formula, symmetry, case, theory, remark, pair association energy (negative favors association) [eV]
Mg₄NiB₁₅, P1, far configuration, hybrid DFT (HSE06), doubtful: it includes the strain energy of another functional's geometry, -1.347